First-principles data

L12 MnPt3 (Pm-3m), +1.6% (110) biaxial strain by DFT-r2SCAN (remark: without LO-TO splitting) -> top zone-centre optical mode 207 cm^-1
NdOF (Pnma) by DFT-r2SCAN -> incompressibility 130 GPa
ZrNbAs (I4/mmm), on the lattice of ZrNbSb by DFT-HSE06 -> minimum optical phonon frequency ω_min at the Γ point (imaginary modes negative) 94.02 cm^-1
Ga3AlNAs3 (Pmm2) by AM05 -> density of states within about 0.2 eV of the Fermi energy 0.036 states/eV per atom